formula & symmetry & case & method & result \\
\hline
K2Mn3S4(001) slab & No. 13 & terminated by a half layer of K over Mn & r²SCAN & outward displacement of the outermost K atoms relative to the slab centre -0.08 Å \\
Ba5Er2Al2ZrO13 & P63/mmc & (10-10) surface, ending in Al2O (out of Ba3Er2Al2O3) over half a plane of O, Ba3Er2O2 (out of Ba3Er2Al2O3) and 4 O & r²SCAN & outward displacement of the outermost Al atoms relative to the slab centre -0.38 Å; outward displacement of the outermost O atoms relative to the slab centre 0.36 Å \\
MgPd2Cu(110) slab & No. 225 & terminated by MgPd2Cu over MgPd2Cu & r²SCAN & outward displacement of the outermost Mg atoms relative to the slab centre 0.15 Å; outward displacement of the outermost Pd atoms relative to the slab centre -0.11 Å; outward displacement of the outermost Cu atoms relative to the slab centre -0.03 Å \\
CdZnSe2 & Pmn21 & (100) surface, ending in CdZnSe2 over CdZnSe2 & r2SCAN+rVV10 & outward displacement of the outermost Cd atoms relative to the slab centre -0.37 Å; outward displacement of the outermost Zn atoms relative to the slab centre -0.60 Å \\